compound & space group & theory & result \\
\hline
SrCaAu6 & Pm-3 & DFT-r2SCAN & DOS at the Fermi level 0.29 per eV per atom \\
Ir2Al5 & P63/mmc & DFT-r2SCAN & average net Bader charge per Ir atom -4.87 e; average net Bader charge per Al atom 1.95 e \\
P31c silicon nitride (10$\bar{1}$0) on a R$\bar{3}$ magnesium titanate (01$\bar{1}$2) substrate & - & r2SCAN+rVV10 & interface separation energy 2.33 J m-2; minimum atom–atom distance between film and substrate 1.60 angstrom; interface dipole Δ 0.848 eV \\
SrHg$_2$P$_2$ (strontium mercury phosphide) & P$\bar{3}$m1 & PET-MAD-S 1.6 (machine-learned potential) & elastic stiffness c44 15.38 GPa; Hill-averaged Poisson ratio 0.299; aggregate compressional wave velocity V$_P$ 3.406 km/s; transverse sound velocity v$_t$ of the polycrystalline aggregate 1.823 km/s; θ$_D$ from elastic constants 209.3 K \\